Simulation summary

- ScBrF2 (P4/mmm): r2SCAN meta-GGA unit cell volume 85.56 Å³, number of formula units Z 1
- La6Mg2CoN (I4/m): r2SCAN meta-GGA unit cell volume 602.6 Å³, number of formula units Z 2
- Tl2HgCdInTa3O14 (C2/c): r²SCAN+rVV10 unit cell volume 1135 Å³, number of formula units Z 4
- MgSn2WO6 (R3): HSE06 hybrid DFT (remark: doubtful) unit cell volume (hexagonal axes, Z = 3) 396.8 Å³
- Zr<sub>3</sub>CN<sub>2</sub> (#8): r2SCAN meta-GGA unit cell volume 152.8 Å³, number of atoms in the cell 12
- SrCaSi (#62): PET-OMAD-S (machine-learned potential) unit cell volume (Z = 4) 350.2 Å³
- EuGa<sub>2</sub>Ge<sub>4</sub> (#63): PBE+U unit cell volume 642.3 Å³, number of formula units Z 4
- Cd2Ga3P3Se2 (P63/mmc): r²SCAN+rVV10 unit cell volume 459.4 Å³, number of atoms in the cell 20